1. VF2Cl2 [P2/c, #13]: rVV10 magnetic moment 1.0 μB/formula unit
2. CoAg2 [P-3m1, #164]: DFT-PBEsol (remark: not the ground state) total magnetic moment per formula unit 1.64 μB
3. La2MnRh2 [Immm]: BEEF-vdW (remark: other calculations of this phase find no net moment) net moment 3.64 μB/formula unit
4. Al2GeI8 [C2/m, #12]: optB86b-vdW total spin moment 0.00 μB per formula unit
5. Fe2Mn2Al [R-3m, #166]: PBEsol+SOC (remark: another spin order may be lower) net moment per formula unit 10.17 μB
6. BaThPt2 [Pmmn, #59]: r2SCAN+rVV10 total spin moment 0.00 μB/formula unit
7. Li2ZnIn2 [I41/amd]: DFT-r2SCAN net moment 0.00 μB/formula unit
8. CoIr3Be3 [R-3, #148]: DFT-r2SCAN total spin moment 2.37 μB/formula unit
9. K2NaBN2 [C2/m, #12]: DFT-HSE06 total magnetic moment 0.00 μB per formula unit
10. VMnIr2 [P4/mmm, #123]: DFT-r2SCAN net magnetic moment 1.87 μB/formula unit
11. Li2BeS2 [I-42d]: DFT-HSE06 total spin moment per formula unit 0.00 μB
12. Eu2Pt2Cd [Immm, #71]: DFT-r2SCAN total spin moment per formula unit 14.23 μB
13. Mn3NiF8 [P-42m, #111]: DFT-r2SCAN (remark: another spin order may be lower) net moment per formula unit 3.0 μB
14. lithium aluminate [P4/nmm, #129]: DFT-r2SCAN magnetic moment 0.00 μB per formula unit
15. Ba3Si2B6O16 [P-1, #2]: DFT-r2SCAN net magnetic moment 0.00 μB per formula unit
16. strontium polonide [Fm-3m, #225]: r2SCAN+rVV10 total magnetic moment per formula unit 0.00 μB